Computed values

We ran r2SCAN+U on TlBaUBr₆ [#163] and found that its total magnetic moment per atom is 0.33 μ_B/atom.

When rutile-type PdF2 [P42/mnm] is calculated with r²SCAN, the total magnetic moment per atom is 0.00 μ_B/atom.

We ran r2SCAN+U on Li₂Mn₃AlO₈ [#12] and found that its total magnetic moment per atom is 0.00 μ_B/atom.

We ran r2SCAN+rVV10 on Rb2PaHfTe6 [Fm-3m] and found that its total magnetic moment per atom is 0.00 μ_B/atom.

When Y4RuCd [F-43m] is calculated with r²SCAN, the total magnetic moment per atom is 0.00 μ_B/atom.

We ran LDA on MnPtNiGa [F-43m] (at 4 GPa) and found that its total magnetic moment per atom is 0.99 μ_B/atom.

When PrBi3Se6 [P21/m] is calculated with r2SCAN+rVV10 (remark: 4f moments left out), the total magnetic moment per atom is 0.00 μ_B/atom.

We ran DD-RSH-CAM on Rb₂MnBr₄ [#139] (remark: not the ground state) and found that its total magnetic moment per atom is 0.71 μ_B/atom.

We ran r2SCAN+rVV10 on K2PaNpS4 [P2/m] and found that its total magnetic moment per atom is 0.00 μ_B/atom.

We ran r²SCAN on AlF₄ [#141] and found that its total magnetic moment per atom is 0.00 μ_B/atom.

We ran r²SCAN on Ba₄ScRu₃O₁₂ [#166] and found that its total magnetic moment per atom is 0.00 μ_B/atom.

We ran r2SCAN+rVV10 on TaVSbTe₆ [#143] (remark: the magnetic order is undecided) and found that its total magnetic moment per atom is 0.07 μ_B/atom.

We ran r2SCAN+U on NaCaCeF₆ [#143] and found that its total magnetic moment per atom is 0.00 μ_B/atom.

We ran r²SCAN on PdAu19Tl9PbSb4P16 [Pm] and found that its total magnetic moment per atom is 0.00 μ_B/atom.

We ran r²SCAN on La3Sn [Pm-3m] (remark: the magnetic order is undecided) and found that its total magnetic moment per atom is 0.20 μ_B/atom.

We ran r²SCAN on Ba₃Gd₂IrO₉ [#164] and found that its total magnetic moment per atom is 0.73 μ_B/atom.